Simulation summary

| Compound | Space group | Functional | Remark | Total magnetic moment per formula unit [μB] |
|---|---|---|---|---|
| RbTiOSe | No. 25 | DFT (PBEsol) | another spin order may be lower | 1.00 |
| MnReRh4Al6 | I4/mmm | r2SCAN meta-GGA | another spin order may be lower | 3.39 |
| Hf4CoPd | P4/mmm | DFT (PBEsol) | - | 0.39 |
| RbHoSe<sub>2</sub> | No. 166 | r2SCAN+rVV10 | 4f moments left out | 0.00 |
| Mg<sub>2</sub>AlSbO<sub>6</sub> | No. 148 | r2SCAN meta-GGA | - | 0.00 |
| RbMn<sub>2</sub>P<sub>2</sub> | No. 139 | r2SCAN meta-GGA | - | 0.00 |
| Ba<sub>5</sub>In<sub>2</sub>Sb<sub>6</sub> | No. 55 | r2SCAN+rVV10 | - | 0.00 |
| Co2Ta4Se13 | C2/m | r2SCAN+rVV10 | - | 0.00 |
| V<sub>4</sub>ZnGaN<sub>2</sub> | No. 187 | r2SCAN meta-GGA | - | 0.00 |
| BiNi<sub>2</sub>AlO<sub>6</sub> | No. 2 | r2SCAN+U+rVV10 | - | 0.00 |
| Hf2Ir6H | Fm-3m | r2SCAN meta-GGA | - | 0.00 |
| Tl<sub>2</sub>MnCl<sub>4</sub> | No. 139 | r2SCAN+rVV10 | - | 0.00 |
| Sr2LaFe3O9 | P-3m1 | mBEEF | other calculations of this phase find no net moment | 12.00 |
| BeNiF<sub>6</sub> | No. 2 | r2SCAN+rVV10 | - | 0.00 |
| Cs2TiI6 | Fm-3m | r2SCAN+rVV10 | - | 0.00 |
| EuAg2O2 | I41/amd | PBE+U | another spin order may be lower | 7.0 |